Calculated properties

PET-MAD-S 1.6 (machine-learned potential) run on Ta2W3Ru2 [R-3m] finished: K0 = 226 GPa
r2SCAN+rVV10 run on InGeS3 [P-31m] finished: K0 = 35 GPa
DFT (r2SCAN) run on BaPdAgGe2 [I-4m2] finished: K0 = 73 GPa
DFT (r2SCAN) run on Ba3Al10GeO20 [C2/m] finished: K0 = 136 GPa
r2SCAN+rVV10 run on C4H6ClLiN2 [Pca2_1] finished: K0 = 9 GPa
DFT (r2SCAN) run on Ti10Mo6N15 [P4/mmm] finished: K0 = 310 GPa
DFT (r2SCAN) run on Ca5Al4 [C2/m] finished: K0 = 34 GPa
DFT (r2SCAN) run on Ag3TaSe2Te2 [Cmm2] finished: K0 = 21 GPa
DFT (r2SCAN) run on MgZr2Pd2Zn2 [C2/m] finished: K0 = 122 GPa
hybrid DFT (HSE06) run on HgHfF6 [R-3] finished: K0 = 13 GPa
DFT (r2SCAN) run on RhPt5 [P4/mmm] finished: K0 = 262 GPa
r2SCAN+rVV10 run on C10H8Cl3N3OS [P-1] finished: K0 = 13 GPa